{"compound": "Ga2BN2As", "space_group": "Imm2, No. 44", "method": "PBEsol", "V/N [Å³ per atom]": 12.1}
{"compound": "Ba2PVN4", "space_group": "P4mm", "method": "MACE-MPA-0 (machine-learned potential)", "V/N [Å³ per atom]": 15.3}
{"compound": "full-Heusler Mn2VSi", "method": "r2SCAN", "V/N [Å³ per atom]": 11.2}
{"compound": "YMo2N3", "space_group": "Cmmm, No. 65", "method": "r2SCAN", "V/N [Å³ per atom]": 12.7}